GaLa6Si2 in Immm
functional: r²SCAN+rVV10
magnetic moment: 0.00 μB/formula unit

Fe5Ni3PdPt in Amm2
functional: GGA-PBEsol
remark: another spin order may be lower
magnetic moment: 16.14 μB/formula unit

BRbS4U in P2_1/m
functional: r²SCAN
magnetic moment: 2.00 μB/formula unit

α-CuMoO4
functional: r²SCAN+U
remark: the magnetic order is undecided
magnetic moment: 0.33 μB/formula unit

rutile O2Os
functional: revTPSS
magnetic moment: 0.00 μB/formula unit

BaMnF4 in Cmc21
functional: revPBE
remark: in its own antiferromagnetic order
magnetic moment: 0.00 μB/formula unit

Co4Ir in I4/m
functional: r²SCAN
magnetic moment: 8.60 μB/formula unit

V2Sn2S6TeSe in P3m1
functional: r²SCAN
remark: another spin order may be lower
magnetic moment: 2.20 μB/formula unit